Crystal  Space group  System  Functional  Work function φ [eV]
Ti3Mo2Pt (1 1 0) surface  P4/mmm  6.7 Å thick film  DFT (r2SCAN)  4.44
Zr3AlN  Cmcm  (110) surface, 9.6 Å film  DFT (r2SCAN)  3.27
Ni2TaGa  Fm-3m  (100) surface, ending in TaGa over 2 Ni  DFT (r2SCAN)  4.08
B2 MgAg (1 0 0) surface  Pm-3m  Ag termination above Mg  DFT (r2SCAN)  4.08
LaCo2AsN (0 0 1) surface  Cmcm  half a layer of LaAs termination above Co  DFT (r2SCAN)  3.02
FeCo8  I4/mmm  (211) surface  DFT (r2SCAN)  4.52
TiNiGe  Pnma  (100) surface, ending in Ti over Ni  DFT (r2SCAN)  2.93
Y6CN2 (0 0 1) surface  C2/m  -  DFT (r2SCAN)  4.01